## NaH2PO4·H2O in Pna21
r²SCAN results
mean atoms-in-molecules (AIM) basin volume for Na: 8.8 Å^3
mean atoms-in-molecules (AIM) basin volume for H: 1.7 Å^3
mean atoms-in-molecules (AIM) basin volume for P: 2.9 Å^3
mean atoms-in-molecules (AIM) basin volume for O: 17.9 Å^3

## copper titanium fluoride (CuTiF₆) in Fm3̄m
r²SCAN results
average volume per atom: 14 A^3/atom

## copper tin chloride (Cu₂SnCl₆) in R3
HSE06+D3(BJ) results
compression modulus: 22 GPa

## thallium bismuth niobium oxide (TlBi₂NbO₆) in R3
r²SCAN results
mean atoms-in-molecules (AIM) basin volume for Tl: 29.9 Å^3
mean atoms-in-molecules (AIM) basin volume for Bi: 20.5 Å^3
mean atoms-in-molecules (AIM) basin volume for Nb: 9.0 Å^3
mean atoms-in-molecules (AIM) basin volume for O: 15.5 Å^3

## hafnium tantalum tin carbide (HfTaSnC) in P3̄m1
r²SCAN results
elastic constant C11: 259 GPa
elastic constant C12: 89.2 GPa
elastic constant C13: 121 GPa
elastic constant C33: 290 GPa
elastic constant C44: 116 GPa
elastic constant C14: -0.6 GPa

## magnesium bismuth telluride (MgBi₂Te₄) in R3̄m, 2D form, 2 layers
rVV10 results
cleavage energy Ecl: 0.4 J/m²

## Ge3 Rh4 Sb1 in Pm
r²SCAN results
shear elastic modulus: 71.2 GPa
modulus of elasticity in tension: 187 GPa
ν: 0.31
density: 9.70 g/cm^3
K: 163 GPa
universal anisotropy index (5G_V/GR + KV/KR − 6): 0.61

## indium bismuth telluride (In₂BiTe) in R3̄m
LDA results
calculated VBM–CBM gap: 0.0 eV

## Sn in place of Ge at the interface of Al(001) on Ge(001), 1.55×10¹⁴ per cm²
HSE06 results
remark: an idealized interface; the same calculation in r2SCAN failed its lab check
n-type SBH: 0.40 eV
valence-band Schottky barrier: 0.35 eV

## DyRh2B2C in I4/mmm
r²SCAN results
remark: metallic, and in good metals electrons carry most of the heat
bulk-to-shear modulus ratio: 3.97
longitudinal sound velocity: 5.63 km/s
S-wave velocity VS: 2.45 km/s
average speed of sound: 2.76 km/s
θ_Debye: 357 K
minimum lattice thermal conductivity: 1.1 W m⁻¹ K⁻¹

## bismuth indium oxide (BiInO₄) in P2/c, at 600 K
r²SCAN results
50% thermal conductivity accumulation frequency: 59 cm^-1
90% thermal conductivity accumulation frequency: 204 cm^-1

## Y-Sc-Au compound YSc₅Au₆ in Immm
r²SCAN results
DOS at the Fermi level: 0.63 per eV per atom